Formula & Space group & Theory & Result \\
\hline
ordered Hf0.5Ti0.5N & P4/nmm, tetragonal & GGA-PBEsol & bulk modulus 276 GPa \\
TaO(PO4) & C2/c, monoclinic & HSE06 hybrid DFT & computed least direct gap 5.26 eV \\
HfTaNbN3 & I4mm & GGA-PBEsol & resistivity times mean free path, ρλ (in the basal plane) 4.858 10⁻¹⁶ Ω m²; resistivity times mean free path, ρλ (along c) 12.63 10⁻¹⁶ Ω m²; Poisson's ratio (Hill average) 0.315; longitudinal speed of sound in a polycrystal 6.200 km/s; transverse speed of sound in a polycrystal 3.222 km/s; elastic Debye temperature 485.3 K \\
A15 Nb3Sb & - & GGA-PBEsol & shear modulus (Hill average) 89.94 GPa; Young's modulus (Hill average) 232.8 GPa; elastic constant C11 338.3 GPa; elastic constant C12 113.8 GPa; elastic constant C44 77.52 GPa; highest zone-centre vibration of the computed cell 250.1 cm⁻¹ \\